Simulation summary

At the r2SCAN level, Pd3TeO6 (space group C2/m) shows a rigidity modulus of 55 GPa and an elastic modulus of 146 GPa.
At the r2SCAN level, Ir3BaGe2 (space group P6/mmm) shows a rigidity modulus of 86.2 GPa, an elastic modulus of 220 GPa, a Poisson's ratio (μ) of 0.28, a theoretical density of 12.9 g/cc, a B of 162 GPa and a universal anisotropic index of 0.08.
According to r2SCAN, Rh2Ca6N (space group P2_1/c) has a rigidity modulus of 19.2 GPa, an elastic modulus of 49.8 GPa, a Poisson's ratio (μ) of 0.30, a theoretical density of 3.38 g/cc, a B of 41.0 GPa and a universal anisotropic index of 0.39.
According to r²SCAN+rVV10, CdBaAsF (space group P4/nmm) has a rigidity modulus of 29 GPa and an elastic modulus of 74 GPa.